orthorhombic Cs4Zn2SnSi (No. 38)
functional: LDA
remark: doubtful: it includes the strain energy of another functional's geometry
energy of formation: -0.1 eV per atom

ScZr5Al2 (Pbam)
functional: r2SCAN
energy of formation: -0.3 eV per atom

rhombohedral SrAu3 (No. 166)
functional: BEEF-vdW
energy of formation: -0.6 eV per atom

1T-TiTe2
functional: optB88-vdW
energy of formation: -0.7 eV per atom
experimental value: formation enthalpy = -50.9 kcal/mol

rhombohedral K3Pu3SbSe8 (No. 166)
functional: r²SCAN+rVV10
energy of formation: -1.5 eV per atom

hexagonal Sr6RhSb2 (No. 189)
functional: MS-B86bl
remark: doubtful: it includes the strain energy of another functional's geometry
energy of formation: -0.6 eV per atom

tetragonal ordered Mg3In0.5Ga0.5 (No. 123)
functional: r2SCAN
energy of formation: -0.1 eV per atom

RhIrCu2 (P4mm)
functional: r2SCAN
energy of formation: 0.0 eV per atom

orthorhombic SrPt2Sn4 (No. 62)
functional: r2SCAN
energy of formation: -0.6 eV per atom

Ni9Ga2S2 (I-4m2)
functional: r2SCAN
energy of formation: -0.3 eV per atom

Pb2Ti3O8 (C2/m)
functional: r²SCAN+U
energy of formation: -2.7 eV per atom

orthorhombic Be2SiON2 (No. 36)
functional: r2SCAN
energy of formation: -1.9 eV per atom

tetragonal YMnNiC2 (No. 119)
functional: r2SCAN
energy of formation: -0.1 eV per atom

tetragonal Ti3Co2Ir (No. 123)
functional: r2SCAN
energy of formation: -0.6 eV per atom

alpha-PbO2
functional: r2SCAN
energy of formation: -1.0 eV per atom
experimental value: formation enthalpy = -265.77 kJ/mol (α, orthorhombic, 298 K)

monoclinic Eu2(C4O4)2(C2O4)·4H2O (No. 14)
functional: r²SCAN+rVV10
energy of formation: -1.2 eV per atom

tetragonal ZrNbN2 (No. 129)
functional: r2SCAN
energy of formation: -1.5 eV per atom

orthorhombic ZrRuSi (No. 62)
functional: PBEsol
energy of formation: -1.0 eV per atom

triclinic Cs4IrS2O2 (No. 2)
functional: SevenNet-0 (machine-learned potential)
energy of formation: -1.0 eV per atom

rhombohedral Ba3Rh2RuO9 (No. 160)
functional: r2SCAN
energy of formation: -2.0 eV per atom

Cm3Ta2N6 (I4/mmm)
functional: r2SCAN
energy of formation: -1.5 eV per atom

orthorhombic Sc5Ga2Sb2 (No. 64)
functional: r2SCAN
energy of formation: -0.9 eV per atom

trigonal BaSi2 (No. 164)
functional: r²SCAN+D3(BJ)
remark: doubtful: it includes the strain energy of another functional's geometry
energy of formation: -0.4 eV per atom
experimental value: BaSi2 (Pnma): formation enthalpy = -36.6 kcal/mol (298 K)

LiMg2Ag2 (Cmcm)
functional: r2SCAN
energy of formation: -0.2 eV per atom

orthorhombic DyRhSi (No. 62)
functional: r2SCAN
energy of formation: -1.1 eV per atom

trigonal Pb3Nb2TiO9 (No. 164)
functional: MACE-MPA-0 (machine-learned potential)
energy of formation: -2.2 eV per atom

tetragonal Cu4Au2Al (No. 139)
functional: r2SCAN
energy of formation: -0.1 eV per atom

tetragonal Mo5Al3 (No. 140)
functional: r2SCAN
energy of formation: -0.2 eV per atom

Zr6AlGa2N3 (C2/m)
functional: MACE-MPA-0 (machine-learned potential)
energy of formation: -1.1 eV per atom

tetragonal YIr2GeP (No. 107)
functional: LAK
remark: doubtful: it includes the strain energy of another functional's geometry
energy of formation: -0.9 eV per atom

tetragonal CrCoCuIn (No. 129)
functional: MS1
remark: doubtful: it includes the strain energy of another functional's geometry
energy of formation: 0.1 eV per atom

ZrTiPtS6 (P3m1)
functional: HSE06+D3(BJ)
energy of formation: -1.3 eV per atom